Computed values

Formula  Space group  Theory  Result
CaO8S2Zn  No. 147  r²SCAN  V_zz(Ca) -2.58 ×10²¹ V/m²; Ca-site field-gradient asymmetry parameter 0.00; magnitude of C_Q(Ca) 2.54 MHz; max. NQR freq. (Ca) 0.545 MHz; V_zz(Zn) -1.36 ×10²¹ V/m²; Zn-site field-gradient asymmetry parameter 0.00
In3La3Pd2Zn  No. 189  r²SCAN  V_zz(La) -6.47 ×10²¹ V/m²; La-site field-gradient asymmetry parameter 0.24; magnitude of C_Q(La) 32.2 MHz; max. NQR freq. (La) 6.86 MHz; V_zz(Pd) 15.5 ×10²¹ V/m²; Pd-site field-gradient asymmetry parameter 0.00
Al3Pd2Pt3  No. 71  r²SCAN  V_zz(Pd) -4.94 ×10²¹ V/m²; Pd-site field-gradient asymmetry parameter 0.71; magnitude of C_Q(Pd) 78.8 MHz; max. NQR freq. (Pd) 21.9 MHz
Co9Fe2Y  No. 127  r²SCAN  V_zz(Y) -2.79 ×10²¹ V/m²; Y-site field-gradient asymmetry parameter 0.00; V_zz(Fe) 2.90 ×10²¹ V/m²; Fe-site field-gradient asymmetry parameter 0.47
CFe2GePu  No. 63  r²SCAN  V_zz(Fe) -4.34 ×10²¹ V/m²; Fe-site field-gradient asymmetry parameter 0.64; V_zz(Ge) -4.24 ×10²¹ V/m²; Ge-site field-gradient asymmetry parameter 0.79; magnitude of C_Q(Ge) 20.1 MHz; max. NQR freq. (Ge) 3.18 MHz
BeF5Y  No. 15  r²SCAN  V_zz(Y) -3.94 ×10²¹ V/m²; Y-site field-gradient asymmetry parameter 0.87; V_zz(Be) -0.072 ×10²¹ V/m²; Be-site field-gradient asymmetry parameter 0.51; magnitude of C_Q(Be) 0.093 MHz; max. NQR freq. (Be) 0.048 MHz
Zr3Ir2PdZn3  P-62m  r²SCAN  V_zz(Zr) 6.23 ×10²¹ V/m²; Zr-site field-gradient asymmetry parameter 0.33; magnitude of C_Q(Zr) 26.5 MHz; max. NQR freq. (Zr) 7.79 MHz; V_zz(Pd) 2.68 ×10²¹ V/m²; Pd-site field-gradient asymmetry parameter 0.00
Ti2PdAu2  Cmcm  r²SCAN  V_zz(Ti) 0.88 ×10²¹ V/m²; Ti-site field-gradient asymmetry parameter 0.81; magnitude of C_Q(Ti) 5.25 MHz; max. NQR freq. (Ti) 1.04 MHz; V_zz(Pd) -4.43 ×10²¹ V/m²; Pd-site field-gradient asymmetry parameter 0.38